* TaOs3 (Pm-3m): r²SCAN total magnetic moment per atom 0.00 μB/atom
* NaB2AsO6 (No. 148): r²SCAN total magnetic moment per atom 0.00 μB/atom